EAM (force field) gives WTa<sub>2</sub>Pt (P4/mmm) (remark: doubtful: it relaxed to a cell whose proportions differ from the given one's by over 8%) a lowest q = 0 optical phonon frequency ν<sub>opt</sub> (minus sign if imaginary) of 70.27 cm⁻¹. DFT-r2SCAN gives Na<sub>3</sub>BO<sub>3</sub> (P2<sub>1</sub>/c) a shear elastic modulus of 27 GPa and an elastic modulus of 70 GPa.